First-principles data

According to r2SCAN+rVV10, orthorhombic ThAlH2 (Cmcm) has a Drude plasma energy (maximum over directions) of 6.33 eV and a maximum-to-median ratio of the three principal plasma frequencies of 1.4.
At the r2SCAN+rVV10 level, Pd3Tl2Bi (P6/mmm) shows a Drude plasma energy (maximum over directions) of 6.70 eV and a maximum-to-median ratio of the three principal plasma frequencies of 1.4.